Simulation summary

1. Al8Si (space group I4/mmm): PET-MAD-S 1.6 (machine-learned potential) unit cell volume (18 atoms) 282.3 Å³
2. Li6YLuBi4 (space group C2/m, No. 12): HSE06 unit cell volume (24 atoms) 534.1 Å³